{"formula": "L12 TiAl3", "sg": "Pm-3m", "case": "B_i", "xc": "r²SCAN", "change in cell volume induced by one extra boron atom [Å^3]": 11.0, "ΔM_tot of the cell on adding one B atom [μB]": 0.00}